First-principles data

[r2SCAN+rVV10] CsEuZnTe3 (Cmcm, #63): magnitude of the spin contribution to the europium magnetic moment in the presence of SOC = 6.55 μ_B
[r2SCAN+rVV10] β-ReCl4 (P2/c): magnitude of the spin contribution to the rhenium magnetic moment in the presence of SOC = 1.22 μ_B
[r2SCAN+rVV10] KTlAgCl6 (C2, #5): magnitude of the spin contribution to the silver magnetic moment in the presence of SOC = 0.40 μ_B
[r2SCAN+rVV10] K2CePaS4 (P2/m, #10): magnitude of the spin contribution to the cerium magnetic moment in the presence of SOC = 1.02 μ_B, magnitude of the spin contribution to the protactinium magnetic moment in the presence of SOC = 1.11 μ_B
[r2SCAN+rVV10] Sb2CNS3F11 (P-1, #2): magnitude of the spin contribution to the sulfur magnetic moment in the presence of SOC = 0.13 μ_B, total ms (with SOC) = 1.00 μB per formula unit
[r2SCAN+rVV10] Ba2FePaS5 (Cmc21, #36): magnitude of the spin contribution to the iron magnetic moment in the presence of SOC = 3.01 μ_B
[r2SCAN+rVV10] K3Pu3VS8 (R-3m): magnitude of the spin contribution to the plutonium magnetic moment in the presence of SOC = 4.31 μ_B, magnitude of the spin contribution to the vanadium magnetic moment in the presence of SOC = 1.86 μ_B, total ms (with SOC) = 15.56 μB per formula unit
[r2SCAN+rVV10] RbGd2Ag3Te5 (Cmcm): magnitude of the spin contribution to the gadolinium magnetic moment in the presence of SOC = 7.00 μ_B